compound  symmetry  system  functional  remark  result  measured
CaPdF₆  R3̄  -  r²SCAN  -  modulus of rigidity (G) 15.7 GPa; E 37.7 GPa; Poisson's coefficient ν 0.20; calculated density 3.80 g/cm³; incompressibility K 18.8 GPa; universal anisotropy index (5G_V/GR + KV/KR − 6) 6.5  density 3.8 g/cm³ (LiSbF6 type, direct density measurement)
NiNb₄Se₈  P6₃/mmc  -  r²SCAN  -  atomic volume 20.4 Å^3/atom  -
Ba6Os2ON6  R-3  (10-11) surface, ending in N over Ba and OsN  r²SCAN  -  perpendicular relaxation of the outermost nitrogen atoms away from the slab's central plane -0.38 angstrom  -
Ca₂AsI  R3̄m  -  r²SCAN  -  r2SCAN Boltzmann-transport lattice thermal conductivity κl along the best-conducting direction at 300 K 2.57 W/(m·K); r2SCAN gain in phonon thermal conductivity at 300 K with all elements monoisotopic 0.47 %  -
ZrOsGe  P6̄2m  (101̄0) face, Zr-terminated, with Ge beneath  r²SCAN  -  average surface stress (fxx + fyy)/2 (positive in tension) 4.0 N/m  -
BaAg₂SiF₈  P2/m  -  r²SCAN  without LO-TO splitting  top zone-centre optical mode 721 cm^-1  -
HfZr₂CoCu₂Al₃  Amm2  -  r²SCAN  -  computed band gap 0.00 eV  -
CaMg₆ZnO₈  P4/mmm  at 600 kelvin  r²SCAN  -  lattice thermal conductivity (kL) 5.8 W/(m·K); kL (no isotope scattering) 5.8 W/(m·K); κph with boundary scattering for 100 nm grains 4.0 W/(m·K); lattice thermal diffusivity αL 1.5 mm²/s; isochoric heat capacity per unit volume 3.86 MJ/(m³ K); Cv-weighted anharmonic phonon linewidth as % of frequency 5.5  -
BeAg₂SiTe₄  Fmm2  -  HSE  -  computed band gap 0.74 eV  -
rhombohedral C₃H₉In  -  -  HSE  -  computed band gap 5.01 eV  -
Co₂Pd₃  R3̄m  -  r²SCAN  -  real part of the relative permittivity at 633 nm -18; ε″(633 nm) 21  -
Tb₃Fe₅O₁₂  Ia3̄d  -  PBE+U  -  effective isotropic shear modulus μ 69.2 GPa; isotropic Young's modulus 180 GPa; Poisson's ratio of a randomly oriented polycrystal 0.298; second-order elastic constant C11 242 GPa; second-order elastic constant C12 102 GPa; second-order elastic constant C13 102 GPa  -